tetragonal NaYTe4O10 (P42/nbc) by optB86b-vdW => cell volume V (Z = 4) 1077 Å³
B2 ZrPt by DFT (PBEsol) => unit cell volume (Z = 1) 36.41 Å³
cubic ErCoSb (F-43m) by DFT (PBEsol) => conventional cell volume (Z = 4) 240.1 Å³, volume per atom 20.01 Å³
BaLuCuAlO5 (P4mm) by r2SCAN meta-GGA => cell volume V (9 atoms) 110.6 Å³
orthorhombic Sc3Ir (Pnma) by r2SCAN meta-GGA => conventional cell volume 342.2 Å³, number of atoms in the cell 16, volume per atom 21.39 Å³
monoclinic SnGe2S3 (C2/m) by DFT-LDA => conventional cell volume (24 atoms) 481.3 Å³
monoclinic PbGe2Se2S (Cc) by r2SCAN+rVV10 => cell volume V 594.5 Å³, number of atoms in the cell 24
Ga2NP (P3m1) by DFT-LDA => cell volume V (12 atoms) 182.8 Å³, volume per atom 15.23 Å³
α-K2Hg3Sn2S8 by rev-vdW-DF2 => volume of the unit cell 1655 Å³, number of atoms in the cell 60
monoclinic WAu3Ni (C2/c) by EAM (force field) => unit-cell volume (20 atoms) 322.4 Å³
L12 ScRh3 by PET-OMat (a learned potential that was trained on PBE), at its own relaxed structure and not DFT's => unit cell volume (Z = 1) 60.52 Å³
RuPtNi4Si6 (Pmm2) by HISS+SOC => conventional cell volume 142.9 Å³, number of formula units Z 1
cubic ScLiZnAl (F-43m) by DFT-LDA => volume of the unit cell (16 atoms) 241.5 Å³
tetragonal BaGaSiF (P4/nmm) by DFT (PBEsol) => volume of the unit cell 167.9 Å³, number of formula units Z 2
orthorhombic Mg2TiAl (F222) by MACE-MPA-0 (machine-learned potential) => conventional cell volume (16 atoms) 304.5 Å³
NbCrC2 (P4/mmm) by DFT (PBEsol) => cell volume (4 atoms) 39.78 Å³, volume per atom 9.946 Å³